Simulation summary

FeO(O2) (space group Imma, no. 74) was studied in DFT-HSE06 (remark: the magnetic order is undecided), where its net magnetic moment equals 0.00 μB per formula unit.
Within r2SCAN+rVV10, Mn2CrSe6 (space group C2/m, no. 12) is found to have a net magnetic moment of 8.27 μB per formula unit.
Within DFT-r2SCAN, Cs2NiAs2 (space group Pmma, no. 51) is found to have a net magnetic moment of 0.00 μB per formula unit.
Within r2SCAN+U, monoclinic ferric orthophosphate is found to have a net magnetic moment of 0.00 μB per formula unit.
Re2FeSn3 (space group Cmmm, no. 65) was studied in DFT-HSE06 (remark: another spin order may be lower), where its net magnetic moment equals 3.74 μB per formula unit.
Within DFT-r2SCAN, FeGa (space group P6/mmm, no. 191) is found to have a net magnetic moment of 0.00 μB per formula unit.
Within vdW-DF3-opt2, andradite (Ca3Fe2Si3O12) (remark: in its own antiferromagnetic order) is found to have a net magnetic moment of 0.00 μB per formula unit.
Within DFT-HSE06, SrO2 (strontium dioxide) (space group Immm, no. 71) is found to have a net magnetic moment of 0.00 μB per formula unit.
Fe7Rh (space group Im-3m) was studied in DFT-r2SCAN, where its net magnetic moment equals 20.06 μB per formula unit.
Within r2SCAN+rVV10, KHgP (space group P63/mmc, no. 194) is found to have a net magnetic moment of 0.00 μB per formula unit.
Within DFT-r2SCAN, BaGe(AsO4)2 (space group C2/m, no. 12) is found to have a net magnetic moment of 0.00 μB per formula unit.
Within r2SCAN+rVV10, CsRbKAuPb3Sn (space group Pc, no. 7) is found to have a net magnetic moment of 0.00 μB per formula unit.
Within DFT-r2SCAN, Cs2PbMnBr6 (space group P-3m1, no. 164) (remark: other calculations of this phase find no net moment) is found to have a net magnetic moment of 5.0 μB per formula unit.
Eu2PBr2 (space group P-3m1, no. 164) was studied in r2SCAN+rVV10 (remark: the magnetic order is undecided), where its net magnetic moment equals 13.0 μB per formula unit.
Within r2SCANh, Ba2InNbO6 (space group Fm-3m) is found to have a net magnetic moment of 0.00 μB per formula unit.
MgCrRu2 (space group P4/mmm, no. 123) was studied in DFT-r2SCAN, where its net magnetic moment equals 0.00 μB per formula unit.
PdCdBi (space group F-43m, no. 216) was studied in DFT-r2SCAN, where its net magnetic moment equals 0.00 μB per formula unit.
Ag2CuCoO4 (space group P2/m) was studied in r2SCAN+U, where its net magnetic moment equals 0.00 μB per formula unit.
Within DFT-r2SCAN, CaGeTe2 (space group Pm, no. 6) is found to have a net magnetic moment of 0.00 μB per formula unit.
Within r2SCAN+rVV10, V2O5 (divanadium pentoxide) (space group Pbcm, no. 57) is found to have a net magnetic moment of 0.00 μB per formula unit.
CuGa2Te4 (space group I-4) was studied in DFT-r2SCAN, where its net magnetic moment equals 0.00 μB per formula unit.
Within r2SCAN0, CaCoOS (space group Cmc21, no. 36) is found to have a net magnetic moment of 0.00 μB per formula unit.
Mn2Ir5GeB2 (space group P4/mbm, no. 127) was studied in DFT-r2SCAN, where its net magnetic moment equals 0.00 μB per formula unit.
WMn3O8 (space group C2/m) was studied in DFT-r2SCAN (remark: another spin order may be lower), where its net magnetic moment equals 4.70 μB per formula unit.
Within DFT-PBEsol, Fe3AlH (space group Pm-3m, no. 221) is found to have a net magnetic moment of 6.11 μB per formula unit.
Ta3Au2N2 (space group P63/mmc, no. 194) was studied in DFT-r2SCAN, where its net magnetic moment equals 0.00 μB per formula unit.
Within DFT-r2SCAN, LaNiSb2 (space group P4/nmm, no. 129) is found to have a net magnetic moment of 0.00 μB per formula unit.
Within r2SCAN+U, Ca3ScAlSi3O12 (space group Ia-3, no. 206) is found to have a net magnetic moment of 0.00 μB per formula unit.
Within DFT-r2SCAN, Na4Sc3RuO8 (space group R-3m, no. 166) is found to have a net magnetic moment of 0.00 μB per formula unit.
Within DFT-HSE06, Y2Ge2O7 (space group P41212) is found to have a net magnetic moment of 0.00 μB per formula unit.
Nb8Ni2PdSb4 (space group I-42m, no. 121) was studied in DFT-PBEsol, where its net magnetic moment equals 0.00 μB per formula unit.
Sr4NiMoO8 (space group Cmmm, no. 65) was studied in PBE+U (remark: another spin order may be lower), where its net magnetic moment equals 2.00 μB per formula unit.